Computed values

Compound, Space group, Case, Theory, ω at 50% κph accumulation [cm-1], ω at 90% κph accumulation [cm-1]
PtCa4O6, "R-3c, #167", 600 K, r2SCAN meta-GGA, 76, 288